Calculated properties

r2SCAN+rVV10 run on BiAsN (space group Cm, monoclinic) finished: polar well depth ΔE per atom (upper bound) = -7.8 meV/atom, total-energy difference E(nonpolar reference) − E(polar) = -7.8 meV/atom